Within r2SCAN+rVV10, the strontium nitride Sr2N [R-3m] is found to have a Cv (T = 50 K) of 22.5 J/(mol K), a Cv (T = 100 K) of 45.0 J/(mol K), a Cv (T = 200 K) of 63.0 J/(mol K), a Cv (T = 298 K) of 69.0 J/(mol K), a Cv (T = 600 K) of 73.2 J/(mol K) and a Cv (T = 1000 K) of 74.1 J/(mol K).